With r2SCAN + spin-orbit coupling, we obtain for 6-MnP4 (remark: The undoped crystal's own electrons and holes change the coefficient by 10 μV/K or more up to 10¹⁸ per cm³ at 600 K and up to 10¹⁹ at 900 K, and the second set's often at heavier doping and lower temperature too. Those values hang on the gap, and on giving electrons and holes the same relaxation time. r2SCAN usually makes a gap too narrow) a undoped Seebeck coefficient (best conducting, 600 K) of 249 μV/K, a undoped Seebeck coefficient (best conducting, 900 K) of 270 μV/K and a undoped Seebeck coefficient (second, 600 K) of 91 μV/K.